r2SCAN+rVV10 gives triclinic C$_{12}$H$_{12}$Cl$_{4}$CuN$_{2}$ [#2] a unit-cell volume (31 atoms) of 345.0 Å³.
r2SCAN meta-GGA predicts that trigonal C1 In2 N1 Y4 [#164] has a volume of the conventional unit cell of 176.7 Å³, a number of formula units Z of 1 and a volume per atom of 22.09 Å³.
optB88-vdW gives monoclinic N4 Si2 Zr1 [#11] a volume of the conventional unit cell of 176.5 Å³ and a number of formula units Z of 2.
HSE06+D3 gives triclinic Mo2 S3 Se1 [#1] a volume of the unit cell of 109.6 Å³, a number of formula units Z of 1 and a volume per atom of 18.26 Å³.
r2SCAN0 gives Ca7Mg24AlO32 [Fmmm] a cell volume V of 2619 Å³, a number of formula units Z of 4 and a volume per atom of 10.23 Å³.
PBE+U gives monoclinic Ca1 F6 Mn1 Na1 [#15] a unit cell volume (Z = 4) of 511.6 Å³.
rev-vdW-DF2 gives trigonal Mo3 Se3 Te5 W1 [#156] a unit cell volume of 281.4 Å³ and a number of formula units Z of 1.
r2SCAN+rVV10 gives Ni4Cu5Sn3 [P3m1] a unit cell volume (Z = 1) of 157.6 Å³ and a volume per atom of 13.13 Å³.
r2SCAN meta-GGA predicts that monoclinic Eu1 Na1 Pt2 Tl1 [#9] has a volume of the unit cell (20 atoms) of 459.0 Å³.
SevenNet-l3i5 (machine-learned potential) predicts that orthorhombic Bi2 Fe1 O8 Rh1 [#65] has a unit-cell volume (Z = 2) of 310.6 Å³.
revTPSS gives tetragonal B1 Sb2 Sc4 [#139] a unit cell volume (Z = 2) of 302.1 Å³.
DFT (PBEsol) predicts that monoclinic Ag4 Ge1 Mg2 Si1 Te8 [#5] has a unit cell volume of 978.4 Å³ and a number of formula units Z of 2.